DFT results

| Formula | Space group | Method | Remark | Result |
|---|---|---|---|---|
| Ba2CuHgO4 | P4/mmm | r2SCAN | - | volume of the conventional unit cell 145.5 Å³; number of atoms in the cell 8; volume per atom 18.19 Å³ |
| cubic Ti-Mo compound TiMo | Pm-3m | r2SCAN | - | volume of the conventional unit cell 31.36 Å³; number of atoms in the cell 2 |
| TaN | P-62m | PET-OMat-S (machine-learned potential) | - | volume of the conventional unit cell (Z = 3) 69.34 Å³; volume per atom 11.56 Å³ |
| rhombohedral thallium lutetium selenide (TlLuSe2) | R-3m | HSE06+D3 | - | volume of the conventional unit cell (hexagonal axes) 320.0 Å³; number of atoms in the cell 12 |
| monoclinic cesium ruthenium oxide (Cs4RuO4) | C2/m | HSE06 | - | volume of the conventional unit cell 452.0 Å³; number of formula units Z 2 |
| Sn2Si5C | I-4 | r2SCAN | - | volume of the conventional unit cell 317.6 Å³; number of atoms in the cell 16; volume per atom 19.85 Å³ |
| triclinic ZnAgKSeS | P-1 | PBEsol | doubtful: it relaxed to a cell whose proportions differ from the given one's by over 8% | volume of the conventional unit cell (Z = 2) 248.1 Å³ |
| trigonal Sb2Al2P3As | P3m1 | LDA | - | volume of the conventional unit cell (8 atoms) 195.5 Å³ |
| cubic calcium yttrium oxide (CaY2O4) | Fd-3m | r2SCAN | - | volume of the conventional unit cell 884.8 Å³; number of formula units Z 8 |
| monoclinic AgBiI4 (silver bismuth tetraiodide) | P2/m | r2SCAN+rVV10 | - | volume of the conventional unit cell 226.9 Å³; number of atoms in the cell 6 |
| orthorhombic Ta-Ir compound TaIr | Pnma | PBEsol | - | volume of the conventional unit cell 127.1 Å³; number of atoms in the cell 8; volume per atom 15.89 Å³ |
| trigonal titanium tin sulfide (TiSn2S6) | P-31m | r2SCAN+rVV10 | - | volume of the conventional unit cell (9 atoms) 199.1 Å³; volume per atom 22.12 Å³ |
| tetragonal cadmium tin telluride (Cd3SnTe4) | I-42m | mBEEF | - | volume of the conventional unit cell 608.8 Å³; number of atoms in the cell 16 |
| rhombohedral barium vanadium oxide (Ba8V7O22) | R-3m | r2SCAN | - | volume of the conventional unit cell (hexagonal axes, 111 atoms) 1661 Å³ |
| MgH2Cl2 | C2/m | r2SCAN+rVV10 | - | volume of the conventional unit cell 187.4 Å³; number of atoms in the cell 10; volume per atom 18.74 Å³ |
| La3Ni2O6 | I4/mmm | PBE | - | volume of the conventional unit cell (22 atoms) 308.7 Å³; volume per atom 14.03 Å³ |